Calculated properties

1. ThH2-type Pt2Si(101)–TiN(001) interface: r²SCAN+rVV10 reversible work per unit area to separate the interface into two free surfaces 1.88 J/m2, adhesion energy Wad (capped at twice the metal's surface energy) 1.88 J/m2, Young's contact angle 87 deg, interfacial separation 2.18 Å
2. Sr2ZrSnO6 (space group Pm): HSE lowest ω_opt(Γ) (< 0 if imaginary) 56.18 1/cm
3. cubic O12Sb5Y3 (space group I-43m), at T = 300 K: r²SCAN median group velocity of heat-carrying phonons 2.5 km/s
4. orthorhombic BeMg5NiO8 (space group Immm): TASK (remark: doubtful) hole effective mass (harmonic mean over directions) 3.086 m_0
5. tetragonal Fe6GeTl (space group P4/mmm): r²SCAN formation energy 0.16 eV per atom
6. tetragonal CuLi3N2Sr (space group I4_1md): r²SCAN shifted to the HSE06 gap computed optical absorption onset relative to Eg 0.19 eV, direct optical absorption onset E_onset at 10 μm⁻¹ 2.24 eV, coefficient of direct absorption for 589 nm light 5.9 per μm, maximum theoretical PV efficiency for a 0.5-micrometer-thick absorber (direct absorption only) 26.7 %
7. rhombohedral CdGaSbSe (space group R3m), point defect O_{Sb}, growth conditions giving the lowest defect formation energy: r²SCAN+rVV10 with HSE06 band edges defect formation energy of the +1 charge state for EF at the valence band edge 2.12 eV, defect formation energy of the -1 charge state for EF at the valence band edge 3.41 eV, defect formation energy of the -2 charge state for EF at the valence band edge 4.89 eV, defect formation energy of the -3 charge state for EF at the valence band edge 5.99 eV
8. orthorhombic AuBaFSe (space group Cmme): r²SCAN barium phonon band centre 94 1/cm, gold phonon band centre 68 1/cm, selenium phonon band centre 145 1/cm, fluorine phonon band centre 213 1/cm
9. CdCoPu2O8 (space group Cmmm): r²SCAN+U computed Eg 0.60 eV
10. orthorhombic Ca2Ir2Pt (space group Immm): r²SCAN CIELAB lightness L* 73, color coordinate a* 2, CIE b* -1, chroma in the CIE L*a*b* colour space 2
11. cubic InNbRu2 (space group Fm-3m): r²SCAN spectral reflectance R(λ) at 450 nm 67 %, spectral reflectance R(λ) at 550 nm 56 %, spectral reflectance R(λ) at 633 nm 56 %, spectral reflectance R(λ) at 650 nm 56 %
12. monoclinic SbSc4Se2Te (space group P2/m): r²SCAN mean Bader effective charge QB of Sc 1.56 e, mean Bader effective charge QB of Sb -1.66 e, mean Bader effective charge QB of Te -1.36 e, mean Bader effective charge QB of Se -1.62 e
13. tetragonal AgGaIn2Sn (space group P4/nmm): r²SCAN Ga 4s orbital occupancy per atom 1.3, mean energy of the filled gallium 4s states measured from the Fermi level -5.49 eV, Ga 4p orbital occupancy per atom 1.8, mean energy of the filled gallium 4p states measured from the Fermi level -4.00 eV, Sn 5s orbital occupancy per atom 1.5, mean energy of the filled tin 5s states measured from the Fermi level -6.64 eV
14. (100)-oriented cubic F6MoNaRb2 surface (space group Fm-3m), half a plane of Rb termination above F, from the bulk band edges: r²SCAN+U valence band maximum below the vacuum level 4.14 eV
15. orthorhombic AgIO3 (silver iodate) (space group Pbca): r²SCAN+rVV10 K/G 2.78, longitudinal elastic wave velocity (vl) 3.23 km/s, transverse sound velocity 1.59 km/s, vm 1.79 km/s, Debye temperature TD 216 K, minimum lattice contribution to the thermal conductivity 0.59 W/m-K
16. Cs2BaCdBi2 (space group Pmc21): r²SCAN+rVV10 E_hull 0.0 meV/atom, atomization energy per atom 2.41 eV per atom, density 6.33 g/cm^3, E_form (SOC) -0.705 eV per atom
17. monoclinic Ga2GeSr2 (space group C2/m): r²SCAN Ga 4s orbital occupancy per atom 1.3, mean energy of the filled gallium 4s states measured from the Fermi level -6.35 eV, Ga 4p orbital occupancy per atom 2.6, mean energy of the filled gallium 4p states measured from the Fermi level -2.23 eV, Ge 4s orbital occupancy per atom 1.3, mean energy of the filled germanium 4s states measured from the Fermi level -8.94 eV
18. tetragonal ordered BaIn2.5Ga1.5 (space group P-4m2): r²SCAN ρ × λ (worst axis) 89.3 ×10⁻¹⁶ Ω m²
19. SrV2O6 (space group C2/m), F on O's site, site 4i at 0.32 0 0.85: r²SCAN with HSE06 band edges (remark: The perfect crystal gains by a distortion that a defect or a carrier set off in another calculation, so it is probably unstable at 0 K, and these numbers are for the undistorted form) E_ZPL (hole capture, initial charge 0) 2.48 eV, dFC (hole capture, initial charge state 0) 0.58 eV, avg. phonon energy (h⁺ capture at q = 0) 84 meV, classical NMP hole-capture barrier (initial charge state 0) 1.55 eV, free-to-bound emission peak (radiative hole capture, initial q = 0) 1.90 eV, emission FWHM at room temperature for hole capture in charge state 0 0.54 eV
20. hexagonal F6GdY (space group P-6), Gd-155 Mossbauer data: r²SCAN Gd Mössbauer isomer shift with respect to a source in SmPd3 0.62 mm/s, Gd quadrupole coupling constant -2.13 mm/s, gadolinium electric field gradient (Vzz) -4.84 ×10²¹ V/m², asymmetry parameter of the electric field gradient at Gd 0.00
21. monoclinic O8ScTa2Y (space group P2): r²SCAN volume per atom 12.2 Å³/atom
22. orthorhombic ordered CdS0.2Se0.6Te0.2 (space group Imm2): GGA-PBEsol lowest ω_opt(Γ) (< 0 if imaginary) 29.39 1/cm, Tr(κL)/3 at room temperature 4.181 W/m-K, direction-averaged lattice contribution to the thermal conductivity at room temperature with every element isotopically pure 4.239 W/m-K
23. tetragonal Ni2PdPt3 (space group P4/mmm): r²SCAN Ni-projected spin moment magnitude from a calculation with spin-orbit coupling 1.01 Bohr magnetons, Pd-projected spin moment magnitude from a calculation with spin-orbit coupling 0.24 Bohr magnetons, Pt-projected spin moment magnitude from a calculation with spin-orbit coupling 0.37 Bohr magnetons, total spin magnetic moment with spin-orbit coupling 3.19 μB per formula unit
24. Sc6Ge2SbSe3 (space group C2/m): r²SCAN mean Bader effective charge QB of Sc 1.62 e, mean Bader effective charge QB of Ge -1.91 e, mean Bader effective charge QB of Sb -1.59 e, mean Bader effective charge QB of Se -1.44 e
25. orthorhombic Cu10HfLa (space group Pmmm): r²SCAN density of states at the Fermi energy 0.60 per eV per atom
26. Bi3FeMo2O12 (space group C2/c): r²SCAN+U shifted to the HSE06 gap RI (long-wavelength limit) 2.31, high-frequency dielectric constant 5.33, n(589 nm) 2.41, birefringence in the long-wavelength limit 0.094, birefringence at a wavelength of 589 nm 0.124, Abbe's number 17
27. monoclinic BHO4Zn2 (space group P2_1): r²SCAN K/G 1.31, longitudinal elastic wave velocity (vl) 4.03 km/s, transverse sound velocity 2.48 km/s, vm 2.74 km/s, Debye temperature TD 359 K, minimum lattice contribution to the thermal conductivity 0.97 W/m-K
28. sillenite-type Bi12O20V: r²SCAN+U mean Bader atomic volume of bismuth 20.4 Å3, mean Bader atomic volume of vanadium 7.4 Å3, mean Bader atomic volume of oxygen 14.4 Å3
29. hexagonal CuRu2 (space group P-6m2): r²SCAN lowest ω_opt(Γ) (< 0 if imaginary) 59.58 1/cm
30. orthorhombic AsIn2S6Sb (space group Pmn2_1): r²SCAN volume per atom 24.6 Å³/atom
31. trigonal Cs4Cu6O5 (space group P31m): r²SCAN+U formation energy -1.03 eV per atom
32. triclinic C8H7N3O3S (space group P-1): r²SCAN+rVV10 hole effective mass mh* at 4° to the [10−1] axis 2.9 m_0, hole effective mass at 22° from the normal to the bc plane 6.2 m_0